Calculated properties

Y2PtGe (P21/m); r2SCAN meta-GGA; shear modulus μ 47.6 GPa; modulus of elasticity in tension 122 GPa; Poisson ratio 0.29; volumetric mass density 8.09 g/cm3; hydrostatic bulk modulus 95.0 GPa; elastic anisotropy index Aᵁ 0.63
β-trisilicon tetranitride (#176), defect pair of an O interstitial and an O interstitial; PBE0 (remark: O_i–O_i can rearrange into a lower defect); association energy ((O$_\text{i}$-O$_\text{i}$)$^{0}$ from O$_\text{i}^{0}$ + O$_\text{i}^{0}$, positive means attraction) 1.26 eV; association energy ((O$_\text{i}$-O$_\text{i}$)$^{-}$ from O$_\text{i}^{-}$ + O$_\text{i}^{0}$, positive means attraction) 1.83 eV
Pu2C2Br (C2/c); r2SCAN meta-GGA; Br 4p electron count per atom (filled states) 5.1; barycentre of the filled part of the Br 4p band referenced to the Fermi energy -5.67 eV
YPt$_{3}$Ga$_{6}$ (#11); r2SCAN meta-GGA; yttrium electric field gradient (V$_{zz}$) 3.51 ×10²¹ V/m²; EFG asymmetry (Y) 0.32
clinobarylite (BaBe$_{2}$Si$_{2}$O$_{7}$); DD-RSH-CAM with spin-orbit coupling; theoretical E$_{gap}$ 9.86 eV
ordered CaZn$_{0.75}$Hg$_{0.25}$As (#1); PET-MAD-S 1.6+D3(BJ) (machine-learned potential); bulk elastic modulus 54 GPa
Ba$_{2}$La$_{4}$SO$_{7}$ (#160), (0001) plane strained biaxially by +4.5%, remaining dimensions unchanged; PET-OMAD-S+D3(BJ) (machine-learned potential); lowest ω$_{opt}$(Γ) (< 0 if imaginary) -37.04 cm-1
Ti$_{6}$AlAs$_{2}$ (#189); r2SCAN meta-GGA (remark: metallic, and in good metals electrons carry most of the heat); K/μ 1.89; longitudinal sound velocity v$_{L}$ 6.61 km/s; transverse speed of sound 3.68 km/s; v$_{m}$ 4.10 km/s; T$_{D}$ 481 K; glass limit of κ$_{lat}$ 1.2 W/m-K
MgW$_{2}$O$_{6}$ (#31); r²SCAN+U; volumetric mass density 7.78 g/cm3
V4FePt5 (P4/mmm); r2SCAN meta-GGA; V 3d electron count per atom (filled states) 3.9; barycentre of the filled part of the V 3d band referenced to the Fermi energy -1.94 eV; Fe 3d electron count per atom (filled states) 6.5; barycentre of the filled part of the Fe 3d band referenced to the Fermi energy -3.22 eV; Pt 5d electron count per atom (filled states) 8.9; barycentre of the filled part of the Pt 5d band referenced to the Fermi energy -4.40 eV
Zr4Rh2N (Fd-3m); r2SCAN meta-GGA; L* (CIELAB colour) 73; CIELAB red-green coordinate a* 5; b* (CIELAB color) 0.00; CIELAB chroma C* 5
Y3Rh7As4 (C2/m); r2SCAN meta-GGA; elastic stiffness C44 80.9 GPa; elastic stiffness C55 71.6 GPa; elastic stiffness C66 90.5 GPa; elastic stiffness C15 -13.2 GPa; elastic stiffness C25 1.1 GPa; elastic stiffness C35 12.0 GPa